formula; symmetry; system; functional; result
YLi2B2C; I4/mmm, tetragonal; -; r2SCAN; "density of states within about 0.2 eV of the Fermi energy 0.301 states/eV per atom; isotropically averaged Drude plasma energy 3.956 eV; basal-plane Drude plasma energy ħω_p 4.435 eV; unscreened plasma frequency along c 2.757 eV; orientationally averaged ρλ figure of merit 16.88 10⁻¹⁶ Ω m²; ab-plane ρ × λ 13.61 10⁻¹⁶ Ω m²"
Ni2AuIn2; P3m1; (11-20) surface, 8.6 Å film; r2SCAN; density of states within about 0.2 eV of the Fermi energy 0.498 states/eV per atom